| compound | space group | method | result |
|---|---|---|---|
| W₂MoO₉ | Cmmm | CHGNet 0.3.0 (machine-learned potential) | volume of the conventional unit cell 375.8 Å³; number of atoms in the cell 24; volume per atom 15.66 Å³ |
| PbWO₄ | I4₁/amd | hybrid DFT (HSE06) | volume of the conventional unit cell 421.4 Å³; number of formula units Z 4 |